Simulation summary

formula & theory & p-type PF_max (averaged over directions, model fitted to full electron-phonon matrix elements) [μW/(cm K²)] & maximum n-type power factor (direction-averaged, from a model fitted to full matrix elements) [μW/(cm K²)] \\
\hline
CuPt-ordered Ga$_{0.5}$Al$_{0.5}$As & a model fitted to full electron-phonon transport (PBEsol, on bands fitted to HSE06's, with spin-orbit coupling) & 19 & 18 \\